{"compound": "CaMg2CdTe3Se", "space_group": "Immm", "method": "HSE", "unit cell volume (16 atoms) [Å³]": 432.1}
{"compound": "TiIrZnCu", "space_group": "F-43m", "method": "GGA-PBEsol", "unit cell volume [Å³]": 218.8, "number of formula units Z": 4}
{"compound": "HfTiO4", "space_group": "P-421m", "method": "rev-vdW-DF2", "unit cell volume (12 atoms) [Å³]": 137.0}
{"compound": "indium nitride", "space_group": "P-6m2", "method": "rSCAN", "unit cell volume [Å³]": 26.14, "number of formula units Z": 1, "volume per atom [Å³]": 13.07}
{"compound": "beta-Cu2HgI4", "space_group": "I-42m", "method": "DFT-LDA", "unit cell volume [Å³]": 424.2, "number of formula units Z": 2}
{"compound": "Sn3GeO8", "space_group": "Immm", "method": "SevenNet-0 (machine-learned potential)", "unit cell volume [Å³]": 285.1, "number of formula units Z": 2}
{"compound": "La2Rh2In", "space_group": "Immm", "method": "r²SCAN", "unit cell volume (10 atoms) [Å³]": 235.3}
{"compound": "Y4As2TeSe", "space_group": "P2/m", "method": "r2SCAN+rVV10", "unit cell volume (8 atoms) [Å³]": 203.4}